Calculated properties

compound	symmetry	theory	result
inverse Heusler Mn2CoSi	F-43m	GGA-PBEsol	unit-cell volume 170.8 Å³; number of formula units Z 4
AlB3N4	P-6m2	DFT-LDA	unit cell volume 79.58 Å³; number of formula units Z 1; volume per atom 9.948 Å³